Calculated properties

Within derived from AMSET without the carriers' screening of phonons (r2SCAN's bands fitted to HSE06's, with spin-orbit coupling), and from the phonons' Boltzmann equation (r2SCAN+rVV10), TiGeO3 (R-3) is found to have a maximum p-type thermoelectric figure of merit at 900 K (κL scaled from 300 K) of 0.067.